Q: What does r2SCAN+U shifted to the HSE06 gap give for Fe2(CO3)3 (R3)?
A: The direct absorption onset at α = 1 μm⁻¹ is 3.47 eV, the calculated blueshift of the absorption onset from the bandgap is 0.00 eV, the direct absorption onset at α = 10 μm⁻¹ is 3.60 eV, the α at 589 nm (direct transitions only) is 0.00 per μm and the ideal solar cell efficiency for a 0.5 μm thick absorber with direct absorption only is 1.4 %.